Computed values

Formula & Space group & Functional & Photon energy hν at the 1 per micron onset of direct absorption [eV] & Calculated blueshift of the absorption onset from the bandgap [eV] & Photon energy hν at the 10 per micron onset of direct absorption [eV] & Optical absorption coefficient for vertical transitions at a wavelength of 589 nm [per μm] & Ideal solar cell efficiency for a 0.5 μm thick absorber with direct absorption only [%] \\
\hline
F11Ni6O & Cm & r²SCAN+U shifted to the HSE06 gap & 3.45 & 0.53 & 3.58 & 0.00 & 1.3 \\